Computed values

[DFT-r2SCAN] L10 NiPt (P4/mmm), 600 K: frequency at 50% cumulative lattice thermal conductivity = 79 cm-1, frequency at 90% cumulative lattice thermal conductivity = 148 cm-1
[DFT-r2SCAN] Ru2Ge3 (Pbcn), 300 K: frequency at 50% cumulative lattice thermal conductivity = 48 cm-1, frequency at 90% cumulative lattice thermal conductivity = 173 cm-1
[DFT-r2SCAN] Bi2MgTiO6 (R3), 300 K: frequency at 50% cumulative lattice thermal conductivity = 40 cm-1, frequency at 90% cumulative lattice thermal conductivity = 191 cm-1
[r2SCAN+rVV10] SrCaAuAs (F-43m), 300 K: frequency at 50% cumulative lattice thermal conductivity = 36 cm-1, frequency at 90% cumulative lattice thermal conductivity = 154 cm-1
[r2SCAN+rVV10] ZnBeTe2 (Pmn21), at 600 K: frequency at 50% cumulative lattice thermal conductivity = 37 cm-1, frequency at 90% cumulative lattice thermal conductivity = 98 cm-1
[DFT-r2SCAN] YP5 (P21/m), at 300 K: frequency at 50% cumulative lattice thermal conductivity = 70 cm-1, frequency at 90% cumulative lattice thermal conductivity = 153 cm-1
[DFT-r2SCAN] rutile SnO2 (P42/mnm), at 300 K: frequency at 50% cumulative lattice thermal conductivity = 104 cm-1, frequency at 90% cumulative lattice thermal conductivity = 231 cm-1
[DFT-r2SCAN] Ba2LaRuO6 (C2/m), 300 K: frequency at 50% cumulative lattice thermal conductivity = 86 cm-1, frequency at 90% cumulative lattice thermal conductivity = 326 cm-1
[r2SCAN+U] CaNi3(CO3)4 (R32), at 300 K: frequency at 50% cumulative lattice thermal conductivity = 93 cm-1, frequency at 90% cumulative lattice thermal conductivity = 208 cm-1
[r2SCAN+rVV10] Fe4TeSe3 (Amm2), 300 K: frequency at 50% cumulative lattice thermal conductivity = 39 cm-1, frequency at 90% cumulative lattice thermal conductivity = 94 cm-1
[DFT-r2SCAN] MgZnO2 (Pmc21), 600 K: frequency at 50% cumulative lattice thermal conductivity = 81 cm-1, frequency at 90% cumulative lattice thermal conductivity = 227 cm-1
[DFT-r2SCAN] Cu6TaVS8 (P-4m2), 600 K: frequency at 50% cumulative lattice thermal conductivity = 35 cm-1, frequency at 90% cumulative lattice thermal conductivity = 63 cm-1
[r2SCAN+U+rVV10] CsW3Cl9 (P-3), 300 K: frequency at 50% cumulative lattice thermal conductivity = 21 cm-1, frequency at 90% cumulative lattice thermal conductivity = 53 cm-1
[DFT-r2SCAN] CoScTe (F-43m), 600 K: frequency at 50% cumulative lattice thermal conductivity = 95 cm-1, frequency at 90% cumulative lattice thermal conductivity = 145 cm-1
[DFT-r2SCAN] verneite (Na2Ca3Al2F14), 300 K: frequency at 50% cumulative lattice thermal conductivity = 51 cm-1, frequency at 90% cumulative lattice thermal conductivity = 264 cm-1
[DFT-r2SCAN] ZnGeAsP (I212121), 300 K: frequency at 50% cumulative lattice thermal conductivity = 45 cm-1, frequency at 90% cumulative lattice thermal conductivity = 101 cm-1
[DFT-r2SCAN] Pm2O3 (Ia-3), at 600 K: frequency at 50% cumulative lattice thermal conductivity = 45 cm-1, frequency at 90% cumulative lattice thermal conductivity = 108 cm-1
[DFT-r2SCAN] Zr(AsO4)F (C2/m), at 300 K: frequency at 50% cumulative lattice thermal conductivity = 69 cm-1, frequency at 90% cumulative lattice thermal conductivity = 249 cm-1
[DFT-r2SCAN] SrAl4Sb2O12 (I4/m), 300 K: frequency at 50% cumulative lattice thermal conductivity = 72 cm-1, frequency at 90% cumulative lattice thermal conductivity = 327 cm-1
[DFT-r2SCAN] stannite Cu2ZnGeS4 (I-42m), at 600 K: frequency at 50% cumulative lattice thermal conductivity = 43 cm-1, frequency at 90% cumulative lattice thermal conductivity = 76 cm-1
[DFT-r2SCAN] AgTa3O8 (Ibam), 300 K: frequency at 50% cumulative lattice thermal conductivity = 104 cm-1, frequency at 90% cumulative lattice thermal conductivity = 523 cm-1
[r2SCAN+rVV10] Na2AgSb (Cmcm), at 300 K: frequency at 50% cumulative lattice thermal conductivity = 32 cm-1, frequency at 90% cumulative lattice thermal conductivity = 97 cm-1
[DFT-r2SCAN] BaVO3Cl (Pnma), 300 K: frequency at 50% cumulative lattice thermal conductivity = 98 cm-1, frequency at 90% cumulative lattice thermal conductivity = 469 cm-1
[DFT-r2SCAN] Cr2S3 (P-31c), at 600 K: frequency at 50% cumulative lattice thermal conductivity = 77 cm-1, frequency at 90% cumulative lattice thermal conductivity = 145 cm-1